Calculated properties

[hybrid DFT (HSE06)] KAl₂Br₇ (P2₁/c, no. 14): calculated min. direct gap = 5.39 eV, calculated band gap with SOC = 5.33 eV